Simulation summary

When In4Al3Sb6As [R3m] is calculated with DFT-PBEsol (remark: without LO-TO splitting), the highest phonon wavenumber at q = 0 (without LO–TO splitting) is 315 1/cm.
We ran r2SCAN + SOC on intermetallic La₂HfFe₉ [R-3m, #166] and found that its magnetization due to electron spin is 1.25 T.
When Pd5Pt5Cu2 [C2/m] is calculated with DFT (r2SCAN), the density of states at the Fermi level with spin-orbit coupling is 1.24 per eV per atom.
We ran G0W0 with the Bethe-Salpeter equation (from r2SCAN) on ThLaCaB₃N₆ [P-1, #2] and found that its energy of the lowest-lying direct excitonic state at the G₀W₀+BSE level is 3.53 eV.
When Al₂Ga₂PSb₃ [Cm, #8] is calculated with PET-OMat-S (machine-learned potential), the K_0 is 52 GPa.
We ran v2-sregTM on the cobalt silicide Co₄Si [I4/m, #87] and found that its density of electronic states g(E) within roughly 0.4 eV on either side of the Fermi level is 1.132 states/eV per atom, its spin polarisation near the Fermi level is -42.59 % and its largest atomic spin magnetic moment is 1.180 μ_B.
We ran DFT (r2SCAN) on the yttrium scandium silver nitride Y₂ScAgN [P4/mmm, #123] and found that its bare plasma frequency ω_pl is 2.60 eV, its Fermi velocity v_F (rms) is 3.36 ×10⁵ m/s, its electrical resistivity times electron MFP is 28.0 ×10⁻¹⁶ Ω m², its lowest plasma frequency ω_p is 2.08 eV, its largest principal plasma frequency is 3.40 eV and its resistivity scaling figure of merit ρλ for the best axis is 18.3 ×10⁻¹⁶ Ω m².
We ran hybrid DFT (HSE06) on Cu₂RbCl₂I [P2₁/m, #11] and found that its calculated energy band gap is 3.48 eV.